Computed values

Within RPBE against the same mixture relaxed again, Na3BP2 [P21/c, monoclinic] (compare: mixture) is found to have an energy in RPBE above the mixture of its competing phases of -16 meV per atom.